When Fr₂Li₃I₄Br (C2/m) is calculated with DFT (PBEsol), the volume of the conventional unit cell is 729.2 Å³ and the number of atoms in the cell is 20.
When NaLi₂AgCl₄ (R3m) is calculated with PET-OMat-S (machine-learned potential), the volume of the conventional unit cell (hexagonal axes, 24 atoms) is 477.6 Å³.
We ran DFT (PBEsol) on SrCu₂Ga (R3̄m) and found that its volume of the conventional unit cell (hexagonal axes, 12 atoms) is 243.0 Å³ and its volume per atom is 20.25 Å³.
When AuNa₂AsS₄ (Pmn2₁) is calculated with PET-OMat-S (machine-learned potential), the volume of the conventional unit cell (Z = 2) is 393.3 Å³.